Formula & Symmetry & Theory & Second-order elastic constant C$_{11}$ [GPa] & Second-order elastic constant C$_{12}$ [GPa] & Second-order elastic constant C$_{13}$ [GPa] & Second-order elastic constant C$_{22}$ [GPa] & Second-order elastic constant C$_{23}$ [GPa] & Second-order elastic constant C$_{33}$ [GPa] \\
\hline
Pd$_2$Au$_3$In$_2$ & C2/m & r²SCAN & 183 & 129 & 112 & 162 & 114 & 159 \\